Simulation summary

Pt6Rh5Mo (Immm) / r2SCAN / mean Bader basin volume (Mo): 11.8 Å³ / mean Bader basin volume (Rh): 13.7 Å³ / mean Bader basin volume (Pt): 15.8 Å³